First-principles data

According to r2SCAN meta-GGA, FePdPt [C2/m] has a conventional cell volume of 172.8 Å³ and a number of atoms in the cell of 12.
At the r2SCAN+U level, Ac₂NiCoO₆ [C2/m] shows a conventional cell volume (Z = 2) of 239.4 Å³ and a volume per atom of 11.97 Å³.
According to GGA-PBEsol, Al₇P₆As [Cm] has a conventional cell volume of 581.9 Å³ and a number of atoms in the cell of 28.
At the r2SCAN+D3(BJ) level, NbMoS₄ [R3m] shows a conventional cell volume (hexagonal axes, 18 atoms) of 331.2 Å³.
According to r2SCAN meta-GGA, BaZn [Pm3̄m] has a conventional cell volume of 68.20 Å³ and a number of atoms in the cell of 2.
According to MACE-MPA-0 (machine-learned potential), La2Mn2O5 [Pbam] (remark: doubtful: it relaxed to a cell whose proportions differ from the given one's by over 8%) has a conventional cell volume (18 atoms) of 276.6 Å³.
According to WC, wurtzite AlP [P6₃mc] has a conventional cell volume (4 atoms) of 83.09 Å³ and a volume per atom of 20.77 Å³.
According to PET-OMat-S+D3(BJ) (machine-learned potential), MgAlSe₂I [P2/m] has a conventional cell volume of 133.7 Å³ and a number of atoms in the cell of 5.
At the r2SCAN+D3(BJ) level, Ba₂ZnSeO₆ [Fm3̄m] shows a conventional cell volume of 501.6 Å³ and a number of formula units Z of 4.
According to r2SCAN meta-GGA, ScHfAg4 [P4/mmm] has a conventional cell volume of 110.7 Å³ and a number of formula units Z of 1.
According to r2SCAN+rVV10, CsNi(SeH)Se [P2₁/m] has a conventional cell volume (10 atoms) of 261.6 Å³.
According to DFT-LDA, C11b Ti₂Pd has a conventional cell volume of 90.59 Å³ and a number of atoms in the cell of 6.